First-principles data

1. InAlN2 (space group Pmc2_1, orthorhombic): DFT (r2SCAN) energy separation ΔE to the next valence band 0.15 eV
2. FrK4Cl5 (space group Immm, orthorhombic): r2SCAN+rVV10 energy separation ΔE to the next valence band 0.19 eV
3. PaO(AsO4) (space group C2/c, monoclinic): DFT (r2SCAN) energy separation ΔE to the next valence band 0.34 eV
4. double perovskite Pb2MgTeO6 (space group R-3, rhombohedral): DFT (r2SCAN) energy separation ΔE to the next valence band 0.22 eV